Simulation summary

Q: What does r2SCAN+rVV10 give for Sn5Se7 in C2/m?
A: The plasma frequency is 1.41 eV, the rms Fermi velocity is 3.45 ×10⁵ m/s, the resistivity times mean free path is 94.8 ×10⁻¹⁶ Ω m², the lowest plasma frequency is 0.73 eV, the highest plasma frequency is 2.16 eV and the resistivity times mean free path along best axis is 44.9 ×10⁻¹⁶ Ω m².

Task: estimate the r2SCAN+rVV10 with HSE06 band edges result for Tb on Rb's site in RbTi2Br9 in P2/c (in equilibrium with the phases into which the crystal would decompose) (remark: further charges may be stable).
Answer: formation energy with Fermi level at valence band top (charge +2) -1.58 eV, formation energy with Fermi level at valence band top (charge +1) -0.34 eV and formation energy with Fermi level at valence band top (charge 0) 1.91 eV

Q: What does HSE give for MnInCl2F in P4/mmm, no. 123?
A: The sizes of the largest moments within atomic spheres (Mn) is 4.11 μB.

Q: What does HSE06 with spin–orbit coupling give for electrons in Ba3Hf2O5S2 in I4/mmm?
A: The Seebeck coefficient at 600 K (doping 1e+18 per cm³) is -624 μV/K, the Seebeck coefficient at 600 K (doping 1e+19 per cm³) is -426 μV/K, the Seebeck coefficient at 600 K (doping 1e+20 per cm³) is -233 μV/K and the Seebeck coefficient at 600 K (doping 1e+21 per cm³) is -86 μV/K.

Task: estimate the r²SCAN result for Fe2Co3 in I4/mmm, no. 139.
Answer: highest mode slope 1.8 cm-1/GPa, highest mode Gruneisen parameter 1.21, least Gruneisen parameter of modes from 50 cm-1 1.21 and bulk modulus 202 GPa

Task: estimate the r²SCAN result for La2MgS3 in P-3m1.
Answer: resistivity times mean free path along worst axis 583 ×10⁻¹⁶ Ω m²

Q: What does SCAN give for HfZr2Mn3 in P-3m1 (no spin) (remark: doubtful: the average over energy may be far from the value at the Fermi level itself, and can even change the other way)?
A: The density of states within about 0.4 eV of the Fermi level is 1.426 states/eV per atom.

Task: estimate the r²SCAN result for the ZrFeCo(112) surface in Imma, no. 74.
Answer: surface energy 2.4 J/m2

Q: What does r²SCAN give for amorphous Mg61Ta32Ni7 (remark: a learned potential made the glass)?
A: The density is 6.308 g/cm³, the mean coordination is 12.203, the mean bond length is 3.040 Å and the formation energy is 0.167 eV/atom.

Q: What does HSE give for the LaPd2GaGe(100) surface in P4/nmm, no. 129 (film 4.3 angstroms in thickness)?
A: The density of states within about 0.2 eV of the Fermi level is 0.506 states/eV per atom.

Q: What does r2SCAN+rVV10 give for NH4Zn(HPO4)(H2PO4) in P21/c?
A: The bulk modulus is 31 GPa.

Q: What does r2SCAN+rVV10 give for C12H14CoN4O6 in P-1, no. 2?
A: The shear modulus is 8.9 GPa, the Young's modulus is 23.0 GPa, the Poisson ratio is 0.29, the density is 1.81 g/cm³, the hydrostatic bulk modulus is 14.4 GPa and the universal anisotropy index is 6.3.